{"compound": "Mg7Cu2Ga2", "space_group": "C2/m, No. 12", "method": "r2SCAN meta-GGA", "nearest neighbours (Cu–Ga) [Å]": 2.58, "nearest neighbours (Mg–Cu) [Å]": 2.67, "nearest neighbours (Mg–Ga) [Å]": 2.74}
{"compound": "Al2SiS", "space_group": "I-42d, No. 122", "method": "r2SCAN meta-GGA", "bulk modulus [GPa]": 72}
{"compound": "BaAu2O4(112)/CaF2(110)", "method": "r²SCAN+rVV10", "shortest distance across [Å]": 2.05}
{"compound": "Fe12O13", "space_group": "P1, No. 1", "method": "r²SCAN+U", "rms displacement along one axis at 0 K (Fe) [Å]": 0.042, "rms displacement along one axis at 0 K (O) [Å]": 0.055}